[LDA] Zr5C4O (space group Immm): cell volume V = 248.3 Å³, number of formula units Z = 2, volume per atom = 12.41 Å³